Computed values

Formula & Symmetry & Theory & Remark & Result \\
\hline
rhombohedral LiBiS2 & R-3m, no. 166 & r²SCAN+rVV10 & - & unit cell volume (hexagonal axes, 12 atoms) 253.9 Å³ \\
trigonal Ba2NiCu3Si2 & P3m1, no. 156 & HSE06 & - & cell volume (8 atoms) 168.9 Å³ \\
Cs3KI4 & Pm-3m & PET-OMAD-S (machine-learned potential) & - & unit cell volume 425.0 Å³; number of formula units Z 1 \\
monoclinic Au2CdPbS3Te & Cm, no. 8 & HISS & - & unit-cell volume (16 atoms) 424.4 Å³; volume per atom 26.53 Å³ \\
trigonal CaRe2O8 & P-3, no. 147 & r2SCAN & - & cell volume (33 atoms) 544.2 Å³ \\
monoclinic SnPtTe4 & P2/m, no. 10 & PET-OMAD-S (machine-learned potential) & - & unit cell volume (Z = 1) 163.9 Å³ \\
Ag3Ga3S3Te2Se & P31m & r²SCAN+D3(BJ) & - & unit cell volume (Z = 1) 288.7 Å³ \\
tetragonal HfTi2CuN & P4/mmm, no. 123 & r2SCAN & - & unit cell volume (Z = 1) 72.05 Å³ \\
rhombohedral Rb4Au3I7 & R3m, no. 160 & PBE & - & unit cell volume (hexagonal axes) 2976 Å³; number of atoms in the cell 42 \\
trigonal Ga3AlN4 & P3m1, no. 156 & GFN1-xTB (tight binding) & - & conventional cell volume 102.5 Å³; number of formula units Z 1 \\
tetragonal Ti2NbBi & P4/mmm, no. 123 & r2SCAN & - & cell volume V 75.80 Å³; number of formula units Z 1; volume per atom 18.95 Å³ \\
Ti4PtS10 & C2/m & rev-vdW-DF2 & - & cell volume 565.4 Å³; number of formula units Z 2 \\
Ta2GeP & Pc & PBEsol & - & unit cell volume 131.0 Å³; number of atoms in the cell 8 \\
hexagonal Hf2GaN & P6_3/mmc, no. 194 & r²SCAN+SOC & - & unit cell volume (8 atoms) 122.8 Å³; volume per atom 15.35 Å³ \\
orthorhombic HgTa2O6 & Imm2, no. 44 & GAM & - & unit cell volume 244.7 Å³; number of formula units Z 2 \\
MgLaNi2Ga2 & P-3m1 & PBEsol & - & conventional cell volume (6 atoms) 105.4 Å³ \\
tetragonal MnFe2Pd2Ni7 & P4mm, no. 99 & PBEsol & - & cell volume V 137.9 Å³; number of atoms in the cell 12 \\
Tl2CdThSe4 & P2/m & r2SCAN & - & cell volume (8 atoms) 237.7 Å³; volume per atom 29.71 Å³ \\
orthorhombic Sr2CaMgCl8 & Cmmm, no. 65 & TM & - & unit-cell volume (Z = 2) 687.2 Å³; volume per atom 28.63 Å³ \\
hexagonal BaNb4O11 & P6_322, no. 182 & HSE06 & - & unit cell volume (32 atoms) 427.2 Å³; volume per atom 13.35 Å³ \\
monoclinic ZrV3O9 & Cc, no. 9 & r²SCAN+U & - & cell volume V 884.0 Å³; number of atoms in the cell 52 \\
LaRh4Te & P-6m2 & r2SCAN & - & cell volume V (6 atoms) 113.1 Å³ \\
orthorhombic TaSn2 & Fddd, no. 70 & r²SCAN+D3(BJ)-ATM & - & unit cell volume (48 atoms) 1061 Å³ \\
Ti2VCu & P4/mmm & r2SCAN & - & cell volume (4 atoms) 60.44 Å³ \\
KOs2O6 & Fd-3m & MS2 & - & cell volume (72 atoms) 1028 Å³; volume per atom 14.28 Å³ \\
monoclinic TaNiPt & P2_1/m, no. 11 & r2SCAN & - & volume of the unit cell (6 atoms) 88.02 Å³ \\
La2Se3 & P-3m1 & LDA & - & unit cell volume (5 atoms) 140.3 Å³ \\
hexagonal Zr2CSb & P6_3/mmc, no. 194 & PBEsol & - & unit cell volume 139.9 Å³; number of formula units Z 2; volume per atom 17.49 Å³ \\
monoclinic Ge6TeSe5 & Cm, no. 8 & PBEsol & - & unit cell volume (24 atoms) 541.1 Å³ \\
hexagonal MnFeGa & P6_3/mmc, no. 194 & r2SCAN & - & volume of the conventional unit cell (Z = 2) 79.92 Å³; volume per atom 13.32 Å³ \\
monoclinic FeCdSn2SbAs3 & Cm, no. 8 & PET-OMat-S (machine-learned potential) & not the ground state & volume of the unit cell 459.7 Å³; number of formula units Z 2 \\
tetragonal Sr5SSe4 & I4/mmm, no. 139 & PBEsol & - & volume of the unit cell 584.6 Å³; number of formula units Z 2; volume per atom 29.23 Å³ \\